{"compound": "CdI2-type GeI2", "method": "r2SCAN+rVV10", "unit cell volume (3 atoms) [Å³]": 106.5}
{"compound": "Zr3N4", "space_group": "Cmmm", "method": "r²SCAN", "unit cell volume [Å³]": 189.0, "number of atoms in the cell": 14}
{"compound": "KPdI6", "space_group": "C2/m", "method": "r2SCAN+rVV10", "unit cell volume (Z = 2) [Å³]": 591.4, "volume per atom [Å³]": 36.96}
{"compound": "MgHfPd2", "space_group": "Fm-3m", "method": "HSE", "unit cell volume (Z = 4) [Å³]": 270.9}
{"compound": "CuPt-ordered In2PAs", "space_group": "R3m", "method": "PBE+D3(BJ)", "unit cell volume (hexagonal axes) [Å³]": 329.9, "number of formula units Z": 3}
{"compound": "Zr2RuPdSb2", "space_group": "I-42d", "method": "r²SCAN", "unit cell volume [Å³]": 507.4, "number of formula units Z": 4}
{"compound": "francisite-type BiCu3O2(SeO3)2Br", "method": "r2SCAN+rVV10", "unit cell volume (30 atoms) [Å³]": 440.4}
{"compound": "Zr2IrRu3", "space_group": "R-3m", "method": "PET-OMAD-S (machine-learned potential)", "unit cell volume (hexagonal axes) [Å³]": 290.7, "number of formula units Z": 3}
{"compound": "SbIF2", "space_group": "Pca2_1", "method": "r2SCAN+D4", "unit cell volume (Z = 4) [Å³]": 397.3}
{"compound": "In5As4Sb", "space_group": "Imm2", "method": "GGA-PBEsol", "unit cell volume (20 atoms) [Å³]": 587.9}
{"compound": "Cu2BrI", "space_group": "P4_2cm", "method": "MACE-MPA-0+D3(BJ) (machine-learned potential)", "unit cell volume [Å³]": 212.4, "number of atoms in the cell": 8}
{"compound": "cubic Ag2O", "space_group": "Pn-3m", "method": "SevenNet-l3i5 (machine-learned potential)", "unit cell volume [Å³]": 113.6, "number of atoms in the cell": 6}
{"compound": "AuAg2Sn", "space_group": "P4/mmm", "method": "HSE", "unit cell volume (Z = 1) [Å³]": 76.51}
{"compound": "La2Cu2O5", "space_group": "P-1", "method": "r²SCAN", "unit cell volume [Å³]": 348.6, "number of formula units Z": 3, "volume per atom [Å³]": 12.91}
{"compound": "Sc2Si", "space_group": "P4/nmm", "method": "r²SCAN", "unit cell volume (Z = 2) [Å³]": 121.8, "volume per atom [Å³]": 20.30}
{"compound": "K3SbS2Se2", "space_group": "Fmm2", "method": "PET-OMAD-S+D3(BJ) (machine-learned potential)", "unit cell volume [Å³]": 877.7, "number of formula units Z": 4}
{"compound": "Sr2MnMoO6", "space_group": "R-3", "method": "r²SCAN", "unit cell volume (hexagonal axes) [Å³]": 380.4, "number of formula units Z": 3}
{"compound": "TiO2", "space_group": "P3_221", "method": "GGA-PBE", "unit cell volume (9 atoms) [Å³]": 181.5}
{"compound": "InSe", "space_group": "Pnnm", "method": "GGA-PBEsol", "unit cell volume [Å³]": 204.1, "number of atoms in the cell": 8}
{"compound": "TbMnB4", "space_group": "Pbam", "method": "r²SCAN", "unit cell volume [Å³]": 234.7, "number of formula units Z": 4, "volume per atom [Å³]": 9.780}
{"compound": "Mg2PdGa", "space_group": "P6_3/mmc", "method": "r²SCAN", "unit cell volume [Å³]": 143.7, "number of formula units Z": 2}
{"compound": "LaYBi", "space_group": "Fmmm", "method": "SevenNet-0 (machine-learned potential)", "unit cell volume [Å³]": 748.9, "number of formula units Z": 8}
{"compound": "MoBiO4", "space_group": "Pnc2", "method": "GGA-PBEsol", "unit cell volume [Å³]": 155.7, "number of atoms in the cell": 12}
{"compound": "RuPt8", "space_group": "I4/mmm", "method": "r²SCAN", "unit cell volume (18 atoms) [Å³]": 274.7, "volume per atom [Å³]": 15.26}